O$_{4}$SiSr$_{2}$ (No. 70)
functional: PBEsol
cell volume (56 atoms): 834.7 Å³